Computed values

| Crystal | Symmetry | Theory | Result |
|---|---|---|---|
| Sc2TaNbO8 | I-4 | PBEsol | cell volume V 257.8 Å³; number of formula units Z 2 |
| SmAlSF4 | P-1 | r2SCAN+rVV10 | cell volume V 203.6 Å³; number of atoms in the cell 14 |
| Fe2AlB2 | Cmmm | MACE-MPA-0 (machine-learned potential) | cell volume V (Z = 2) 86.48 Å³ |
| Fe2Al | I4/mcm | r2SCAN+rVV10 | cell volume V (12 atoms) 154.8 Å³ |